- tetragonal La4ScMg (space group No. 123): r²SCAN volume of the conventional unit cell 201.3 Å³, number of formula units Z 1
- trigonal K2PdC6Sb2 (space group No. 164): r²SCAN+rVV10 volume of the conventional unit cell (Z = 1) 201.2 Å³